C14H8N2O6U (space group P-1)
functional: r2SCAN+rVV10
volume of the conventional unit cell: 333.9 Å³
number of atoms in the cell: 31

fcc Ti
functional: DFT-LDA
volume of the conventional unit cell (4 atoms): 64.49 Å³

Cd2Al4Se7S (space group R3m)
functional: PET-MAD-S 1.6 (machine-learned potential)
volume of the conventional unit cell (hexagonal axes): 941.2 Å³
number of formula units Z: 3
volume per atom: 22.41 Å³

PbHgTe2 (space group C2/m)
functional: GGA-PBEsol
volume of the conventional unit cell (24 atoms): 722.5 Å³
volume per atom: 30.10 Å³

cubic SrTiO3 (space group Pm-3m)
functional: PET-MAD-S 1.6+D3(BJ) (machine-learned potential)
volume of the conventional unit cell: 59.00 Å³
number of atoms in the cell: 5

LiIrO3 (space group C2/c)
functional: r²SCAN
volume of the conventional unit cell: 462.4 Å³
number of formula units Z: 8

TiCu (space group Pmma)
functional: DFT-LDA
volume of the conventional unit cell (4 atoms): 52.79 Å³

NbAs (space group I41md)
functional: HSE
volume of the conventional unit cell (8 atoms): 138.0 Å³
volume per atom: 17.25 Å³

Ba2Pt2Al3 (space group C2/m)
functional: HSE
volume of the conventional unit cell: 336.3 Å³
number of formula units Z: 2

Hf8Al2C3N3 (space group P3m1)
functional: GGA-PBE
volume of the conventional unit cell (16 atoms): 227.0 Å³

Sc2GeAt2 (space group R-3m)
functional: r2SCAN+rVV10
volume of the conventional unit cell (hexagonal axes): 445.2 Å³
number of formula units Z: 3

La2Pt3Ag3 (space group Amm2)
functional: GGA-PBEsol
volume of the conventional unit cell (Z = 2): 328.4 Å³

Ti4O5 (space group I4/m)
functional: r2SCAN+U
volume of the conventional unit cell (Z = 2): 190.1 Å³

PuVO3 (space group P-1)
functional: r2SCAN+U
volume of the conventional unit cell (Z = 4): 235.6 Å³

TiZnGa2 (space group P42/mmc)
functional: r²SCAN
volume of the conventional unit cell: 118.6 Å³
number of atoms in the cell: 8

NaIn2GaF6 (space group Fm-3m)
functional: r2SCAN+rVV10
volume of the conventional unit cell (40 atoms): 579.6 Å³

KAsO2 (space group Pbcm)
functional: r2SCAN+rVV10
volume of the conventional unit cell: 277.4 Å³
number of atoms in the cell: 16

CaMg2As2 (space group P-3m1)
functional: PET-OMat-S (machine-learned potential)
volume of the conventional unit cell (5 atoms): 118.8 Å³

rock-salt YSe
functional: r²SCAN
volume of the conventional unit cell (Z = 4): 190.9 Å³

Pt2Co2GeSi3 (space group Pm)
functional: r²SCAN
volume of the conventional unit cell: 108.1 Å³
number of formula units Z: 1

MgCd2Hg3Te6 (space group P3m1)
functional: GGA-PBEsol
volume of the conventional unit cell: 411.5 Å³
number of formula units Z: 1

ilmenite-type MnGeO3 (space group R-3)
functional: PBE+U
volume of the conventional unit cell (hexagonal axes): 328.6 Å³
number of atoms in the cell: 30

In3GaP3As (space group Amm2)
functional: HSE
volume of the conventional unit cell (16 atoms): 399.8 Å³
volume per atom: 24.98 Å³

Ti3Mo3Co7 (space group R3m)
functional: EAM (force field)
volume of the conventional unit cell (hexagonal axes, 39 atoms): 536.6 Å³